DFT results

We ran r²SCAN+rVV10 on Rb2AgU2S6 (space group C2/m) and found that its on-site magnetic moment m_U is 1.56 μ_B.
We ran r²SCAN+U on K6PuO6 (space group R-3) and found that its on-site magnetic moment m_Pu is 2.23 μ_B and its on-site magnetic moment m_O is -0.09 μ_B.
When MoMnCo2 (space group P4/mmm) is calculated with r2SCAN, the on-site magnetic moment m_Mo is 0.25 μ_B, the on-site magnetic moment m_Mn is 3.52 μ_B and the on-site magnetic moment m_Co is 1.60 μ_B.
We ran r²SCAN+rVV10 on TlCeS2 (space group R-3m) and found that its on-site magnetic moment m_Ce is 0.99 μ_B.
We ran r2SCAN on Ba2Ni2Sb2N (space group C2/m) and found that its on-site magnetic moment m_Ni is 0.13 μ_B and its on-site magnetic moment m_N is 0.09 μ_B.
When MgZrAg2 (space group P4/mmm) is calculated with r2SCAN, the on-site magnetic moment m_Zr is 0.53 μ_B.
We ran r2SCAN on MgFe2Pd8 (space group C2/m) and found that its on-site magnetic moment m_Fe is 3.49 μ_B.
We ran r2SCAN on Na4MnPu3S8 (space group R-3m) and found that its on-site magnetic moment m_Mn is -4.44 μ_B and its on-site magnetic moment m_Pu is 4.48 μ_B.
We ran r2SCAN on VNi14Sn (space group P4/mmm) and found that its on-site magnetic moment m_V is -0.93 μ_B.
When CoRh6Ga5 (space group Immm) is calculated with r2SCAN, the on-site magnetic moment m_Co is 2.13 μ_B.
When YRuZn (space group Imma) is calculated with r2SCAN, the on-site magnetic moment m_Y is -0.05 μ_B and the on-site magnetic moment m_Ru is 0.58 μ_B.
When Tl2ScPaTe4 (space group P2/m) is calculated with r²SCAN+rVV10, the on-site magnetic moment m_Sc is 0.20 μ_B and the on-site magnetic moment m_Pa is 1.34 μ_B.
We ran r2SCAN on Mn2CoZnN (space group P4/mmm) and found that its on-site magnetic moment m_Mn is 3.07 μ_B, its on-site magnetic moment m_Co is 1.32 μ_B, its on-site magnetic moment m_Zn is -0.15 μ_B and its on-site magnetic moment m_N is -0.04 μ_B.
When Sc6Sn2Si (space group P-62m) is calculated with r2SCAN, the on-site magnetic moment m_Sn is -0.06 μ_B and the on-site magnetic moment m_Si is -0.08 μ_B.
When LaY2Rh (space group Cmcm) is calculated with r2SCAN, the on-site magnetic moment m_La is 0.07 μ_B and the on-site magnetic moment m_Y is 0.10 μ_B.
We ran r²SCAN+U on Zn3Cr3O8 (space group R-3m) and found that its on-site magnetic moment m_Cr is 2.28 μ_B.
When Na3VCl6 (space group C2) is calculated with r²SCAN+U+rVV10, the on-site magnetic moment m_V is 1.76 μ_B.
We ran r2SCAN on Ti5NiGa4 (space group P4/mmm) and found that its on-site magnetic moment m_Ni is 0.44 μ_B.
When V15Rh (space group Pm-3m) is calculated with r2SCAN, the on-site magnetic moment m_Rh is 0.03 μ_B.
When Pa2ICl8 (space group C2/m) is calculated with r²SCAN+rVV10, the on-site magnetic moment m_Pa is 0.43 μ_B.
When CrMnAl2 (space group P4mm) is calculated with r2SCAN, the on-site magnetic moment m_Cr is -2.21 μ_B and the on-site magnetic moment m_Mn is 3.11 μ_B.
When Ce2Co15Al2 (space group R-3m) is calculated with r2SCAN, the on-site magnetic moment m_Ce is -0.83 μ_B and the on-site magnetic moment m_Al is -0.07 μ_B.
We ran r²SCAN+rVV10 on Al2AmCl8 (space group P2/c) and found that its on-site magnetic moment m_Am is 6.63 μ_B.
When CrNi3Pt (space group C2/m) is calculated with r2SCAN, the on-site magnetic moment m_Pt is 0.15 μ_B.
When PuTiF7 (space group P21) is calculated with r²SCAN+U, the on-site magnetic moment m_Pu is 4.37 μ_B and the on-site magnetic moment m_Ti is 0.03 μ_B.
We ran r²SCAN+U on NaCrGe2O6 (space group C2/c) and found that its on-site magnetic moment m_Cr is 2.43 μ_B.
We ran r2SCAN on Hf2WMn3 (space group R-3m) and found that its on-site magnetic moment m_Hf is -0.46 μ_B, its on-site magnetic moment m_W is -0.50 μ_B and its on-site magnetic moment m_Mn is 2.05 μ_B.
When Sr3Ca (space group I4/mmm) is calculated with r2SCAN, the on-site magnetic moment m_Ca is 0.06 μ_B.
When BiMn4Se8 (space group R-3m) is calculated with r²SCAN+rVV10, the on-site magnetic moment m_Bi is 0.15 μ_B.
When Lu2Fe2O7 (space group Fd-3m) is calculated with r²SCAN+U, the on-site magnetic moment m_Fe is 3.60 μ_B.
We ran r2SCAN on CrMn4Co3 (space group P4/mmm) and found that its on-site magnetic moment m_Cr is -2.87 μ_B.
When NaPbMnCl6 (space group C2) is calculated with r²SCAN+U+rVV10, the on-site magnetic moment m_Mn is 3.82 μ_B.